At the first-order quasi-harmonic phonons in HSE06 (with r2SCAN's k-mesh correction) level, Al1 N3 O1 Si2 in P2₁/m shows a volume at 300 K with vibrations by HSE06 of 10.84 Å³ per atom and a share of the positive part of the expansion at 300 K that modes with a negative Grüneisen parameter cancel, by HSE06 of 30 %.